Task: estimate the HSE12 result for CaCuRuGe2 (I-4m2).
Answer: calculated band gap 0.0 eV

Q: What does DFT-PBEsol give for Mg3CaH4As4 (#3)?
A: The mean distance from the As site to its first shell of neighbours is 1.554 Å.